Q: What does r²SCAN+rVV10 give for InSb2Te4 in R-3m?
A: The E_exf per unit area is 21.8 meV Å⁻² and the E_exf (no vdW term) is 6.36 meV Å⁻².